We ran DFT-r2SCAN on yavapaiite-type BaTi(PO4)2 and found that its conventional cell volume (24 atoms) is 333.1 Å³.